Simulation summary

With DFT-r2SCAN, we obtain for Hf4Ir3Rh3 (Cmme, orthorhombic) (superlattice, 2/2 stacking) a mean separation ⟨d⟩ between iridium and its 14 closest neighbors of 2.985 angstrom.